Calculated properties

DFT-r2SCAN predicts that BaCu7K3S6 (C2/m) (300 K) has a lattice thermal conductivity (a) of 1.2 W/(m K), a lattice thermal conductivity (b) of 1.1 W/(m K) and a lattice thermal conductivity (c) of 0.90 W/(m K).